## rhombohedral CaY2HfO6 in R3
r2SCAN results
remark: signs depend on the cell's orientation
electrooptic constant r13: -1.13 pm/V
electrooptic constant r11: -1.04 pm/V
electrooptic constant r33: -0.65 pm/V
electrooptic constant r51: -0.46 pm/V
electrooptic constant r22: -0.16 pm/V
electrooptic constant r41: -0.07 pm/V

## CaMgSi2P4 in I-4
r2SCAN results
remark: signs depend on the cell's orientation
electrooptic constant r63: -1.59 pm/V
electrooptic constant r41: -0.68 pm/V
electrooptic constant r51: 0.55 pm/V
electrooptic constant r13: -0.11 pm/V